Calculated properties

At the r²SCAN+rVV10 level, SiH2Br6 (space group C2/c, #15) shows a nearest neighbours (H–Br) of 1.46 Å and a nearest neighbours (Si–Br) of 2.20 Å.
According to r²SCAN, TaNb4Mn5 (space group P4/mmm, #123) has a nearest neighbours (Nb–Mn) of 2.64 Å and a nearest neighbours (Ta–Mn) of 2.64 Å.
According to r²SCAN, V12CuGa3 (space group Pmmm) has a nearest neighbours (V–V) of 2.32 Å, a nearest neighbours (V–Cu) of 2.65 Å and a nearest neighbours (V–Ga) of 2.66 Å.
At the r²SCAN level, CuAgSn (space group Immm, #71) shows a nearest neighbours (Cu–Cu) of 2.65 Å, a nearest neighbours (Cu–Ag) of 2.71 Å and a nearest neighbours (Cu–Sn) of 2.76 Å.
At the r²SCAN level, LaYNi2Ge4 (space group Amm2, #38) shows a nearest neighbours (Ni–Ge) of 2.28 Å, a nearest neighbours (Y–Ge) of 3.13 Å and a nearest neighbours (La–Ge) of 3.18 Å.
At the r²SCAN+rVV10 level, ammonium tetrafluorogallate (space group I4/mcm, #140) shows a nearest neighbours (N–H) of 1.02 Å and a nearest neighbours (Ga–F) of 1.84 Å.
At the r²SCAN level, FePd6Pt (space group P4/mmm, #123) shows a nearest neighbours (Pd–Pd) of 2.71 Å, a nearest neighbours (Fe–Pd) of 2.72 Å and a nearest neighbours (Pd–Pt) of 2.76 Å.
At the r²SCAN+rVV10 level, ScPSe2S2 (space group P-1, #2) shows a nearest neighbours (P–S) of 2.06 Å, a nearest neighbours (P–Se) of 2.17 Å and a nearest neighbours (Sc–S) of 2.64 Å.
At the r²SCAN level, FeTeSe (space group Pmn21, #31) shows a nearest neighbours (Fe–Se) of 2.53 Å and a nearest neighbours (Te–Se) of 2.65 Å.
At the r²SCAN+rVV10 level, BaAl4Te7 (space group Pc) shows a nearest neighbours (Al–Te) of 2.57 Å and a nearest neighbours (Ba–Te) of 3.59 Å.
According to r²SCAN+rVV10, Li2ReCl6 (space group R-3, #148) has a nearest neighbours (Re–Cl) of 2.37 Å and a nearest neighbours (Li–Cl) of 2.52 Å.
At the r²SCAN+rVV10 level, PSeS3 (space group P21/c, #14) shows a nearest neighbours (P–S) of 1.93 Å and a nearest neighbours (Se–S) of 2.19 Å.
According to r²SCAN, K4ThO4 (space group C2/m, #12) has a nearest neighbours (Th–O) of 2.29 Å and a nearest neighbours (K–O) of 2.58 Å.
According to r²SCAN, BaEuSi (space group Pnma, #62) has a nearest neighbours (Eu–Si) of 3.14 Å and a nearest neighbours (Ba–Si) of 3.40 Å.
At the r²SCAN+rVV10 level, BaAgSb (space group P63/mmc, #194) shows a nearest neighbours (Ag–Sb) of 2.80 Å and a nearest neighbours (Ba–Ag) of 3.62 Å.
According to r²SCAN+U, Ra4AcMn3O12 (space group R-3m, #166) has a nearest neighbours (Mn–O) of 1.82 Å, a nearest neighbours (Ac–O) of 2.41 Å and a nearest neighbours (Ra–O) of 2.84 Å.
According to r²SCAN+rVV10, Tl3La2CeS6 (space group C2/m, #12) has a nearest neighbours (Ce–S) of 2.86 Å, a nearest neighbours (La–S) of 2.89 Å and a nearest neighbours (Tl–S) of 3.25 Å.
According to r²SCAN, Ca2ZrPt3Si4 (space group P-4m2, #115) has a nearest neighbours (Pt–Si) of 2.43 Å, a nearest neighbours (Zr–Si) of 2.66 Å and a nearest neighbours (Ca–Si) of 3.15 Å.
According to r²SCAN, thiospinel NiFe2S4 has a nearest neighbours (Ni–S) of 2.15 Å and a nearest neighbours (Fe–S) of 2.29 Å.
According to r²SCAN, CaMg3Ni (space group Cmmm, #65) has a nearest neighbours (Mg–Ni) of 2.60 Å and a nearest neighbours (Ca–Ni) of 3.01 Å.
According to r²SCAN, calcium hafnate (space group P4/mbm, #127) has a nearest neighbours (Hf–O) of 2.05 Å and a nearest neighbours (Ca–O) of 2.48 Å.
According to r²SCAN, Hf2RhGa3 (space group P63/mmc, #194) has a nearest neighbours (Rh–Ga) of 2.54 Å, a nearest neighbours (Ga–Ga) of 2.60 Å and a nearest neighbours (Hf–Ga) of 2.85 Å.
At the r²SCAN level, Ca5PtGe2 (space group I4/mcm, #140) shows a nearest neighbours (Ge–Ge) of 2.54 Å, a nearest neighbours (Ca–Ge) of 3.04 Å and a nearest neighbours (Ca–Pt) of 3.20 Å.
At the r²SCAN level, Ir4Zn2InSn (space group P4/mmm) shows a nearest neighbours (Ir–Sn) of 2.69 Å, a nearest neighbours (Ir–Zn) of 2.69 Å and a nearest neighbours (Ir–In) of 2.72 Å.
According to r²SCAN+rVV10, C10H18O4 (space group P-1, #2) has a nearest neighbours (C–H) of 1.09 Å and a nearest neighbours (C–O) of 1.21 Å.
According to r²SCAN, V5Mn4Pd (space group P4/mmm, #123) has a nearest neighbours (V–Mn) of 2.57 Å and a nearest neighbours (V–Pd) of 2.72 Å.
At the r²SCAN+U level, CsVO(PO4) (space group P212121, #19) shows a nearest neighbours (P–O) of 1.52 Å, a nearest neighbours (V–O) of 1.60 Å and a nearest neighbours (Cs–O) of 3.08 Å.
At the r²SCAN level, Ca2Zn3Ga4Al (space group P-4m2) shows a nearest neighbours (Zn–Ga) of 2.45 Å, a nearest neighbours (Ga–Al) of 2.59 Å and a nearest neighbours (Ca–Zn) of 3.15 Å.
According to r²SCAN, ScTi2Al3 (space group Imma, #74) has a nearest neighbours (Ti–Al) of 2.83 Å, a nearest neighbours (Ti–Ti) of 2.84 Å, a nearest neighbours (Al–Al) of 2.86 Å and a nearest neighbours (Sc–Ti) of 2.86 Å.
According to r²SCAN, Zr3Ru2Ir (space group P4/mmm, #123) has a nearest neighbours (Zr–Ru) of 2.82 Å and a nearest neighbours (Zr–Ir) of 2.83 Å.
At the r²SCAN level, Pd2ZnAl3 (space group P4/mmm, #123) shows a nearest neighbours (Pd–Al) of 2.62 Å and a nearest neighbours (Zn–Al) of 2.68 Å.
At the r²SCAN level, YCuP2 (space group Fmm2) shows a nearest neighbours (P–P) of 2.25 Å, a nearest neighbours (Cu–P) of 2.39 Å and a nearest neighbours (Y–P) of 2.85 Å.